Computed values

[DFT-r2SCAN] Cr1 Ni5 Pd2 (I4/mmm): Drude plasma frequency = 4.38 eV, √⟨v_F²⟩ = 2.95 ×10⁵ m/s, ρ0 × λ = 8.66 ×10⁻¹⁶ Ω m², minimum plasma frequency = 3.46 eV, maximum plasma frequency = 4.78 eV, ρλ along the most favorable axis = 7.48 ×10⁻¹⁶ Ω m²
[DFT-r2SCAN] Y3Ag3Al8 (Immm): Drude plasma frequency = 2.52 eV, √⟨v_F²⟩ = 4.04 ×10⁵ m/s, ρ0 × λ = 36.6 ×10⁻¹⁶ Ω m², minimum plasma frequency = 2.14 eV, maximum plasma frequency = 2.77 eV, ρλ along the most favorable axis = 32.7 ×10⁻¹⁶ Ω m²
[DFT-r2SCAN] Mn1 Pd4 Pt1 (Cmmm): Drude plasma frequency = 5.27 eV, √⟨v_F²⟩ = 5.04 ×10⁵ m/s, ρ0 × λ = 10.5 ×10⁻¹⁶ Ω m², minimum plasma frequency = 5.06 eV, maximum plasma frequency = 5.41 eV, ρλ along the most favorable axis = 9.85 ×10⁻¹⁶ Ω m²
[DFT-r2SCAN] Mg2Ni2Al (C2/c): Drude plasma frequency = 3.88 eV, √⟨v_F²⟩ = 5.09 ×10⁵ m/s, ρ0 × λ = 18.5 ×10⁻¹⁶ Ω m², minimum plasma frequency = 3.15 eV, maximum plasma frequency = 4.92 eV, ρλ along the most favorable axis = 12.8 ×10⁻¹⁶ Ω m²
[DFT-r2SCAN] Ga1 N1 Ti6 (R-3): Drude plasma frequency = 1.72 eV, √⟨v_F²⟩ = 1.53 ×10⁵ m/s, ρ0 × λ = 26.9 ×10⁻¹⁶ Ω m², minimum plasma frequency = 1.66 eV, maximum plasma frequency = 1.75 eV, ρλ along the most favorable axis = 26.3 ×10⁻¹⁶ Ω m²
[DFT-r2SCAN] Al2 Ir3 La5 (I2₁3): Drude plasma frequency = 1.79 eV, √⟨v_F²⟩ = 1.70 ×10⁵ m/s, ρ0 × λ = 28.5 ×10⁻¹⁶ Ω m², spin polarization of the current = -1 %
[DFT-r2SCAN] W3RuIr2 (P4/mmm): Drude plasma frequency = 7.02 eV, √⟨v_F²⟩ = 6.93 ×10⁵ m/s, ρ0 × λ = 7.30 ×10⁻¹⁶ Ω m², minimum plasma frequency = 4.93 eV, maximum plasma frequency = 7.86 eV, ρλ along the most favorable axis = 5.72 ×10⁻¹⁶ Ω m²
[DFT-r2SCAN] Ce1 O1 Te2 V1 (C2/m): Drude plasma frequency = 1.25 eV, √⟨v_F²⟩ = 1.47 ×10⁵ m/s, ρ0 × λ = 59.4 ×10⁻¹⁶ Ω m², minimum plasma frequency = 0.67 eV, maximum plasma frequency = 1.60 eV, ρλ along the most favorable axis = 36.7 ×10⁻¹⁶ Ω m²
[DFT-r2SCAN] Mg1 Pt1 Zn4 (P6/mmm): Drude plasma frequency = 7.09 eV, √⟨v_F²⟩ = 11.2 ×10⁵ m/s, ρ0 × λ = 11.3 ×10⁻¹⁶ Ω m², minimum plasma frequency = 5.67 eV, maximum plasma frequency = 7.71 eV, ρλ along the most favorable axis = 9.74 ×10⁻¹⁶ Ω m²
[DFT-r2SCAN] B1 Ga2 Ru2 Sr1 (P4/mmm): Drude plasma frequency = 3.98 eV, √⟨v_F²⟩ = 5.35 ×10⁵ m/s, ρ0 × λ = 17.2 ×10⁻¹⁶ Ω m², minimum plasma frequency = 3.77 eV, maximum plasma frequency = 4.08 eV, ρλ along the most favorable axis = 16.5 ×10⁻¹⁶ Ω m²
[DFT-r2SCAN] Ag7 S5 (C2/m): Drude plasma frequency = 3.14 eV, √⟨v_F²⟩ = 4.84 ×10⁵ m/s, ρ0 × λ = 25.5 ×10⁻¹⁶ Ω m², minimum plasma frequency = 1.15 eV, maximum plasma frequency = 5.10 eV, ρλ along the most favorable axis = 10.0 ×10⁻¹⁶ Ω m²
[DFT-r2SCAN] B1 Lu1 Pt2 (P6₂22): Drude plasma frequency = 1.57 eV, √⟨v_F²⟩ = 2.67 ×10⁵ m/s, ρ0 × λ = 60.3 ×10⁻¹⁶ Ω m², minimum plasma frequency = 1.41 eV, maximum plasma frequency = 1.84 eV, ρλ along the most favorable axis = 51.7 ×10⁻¹⁶ Ω m²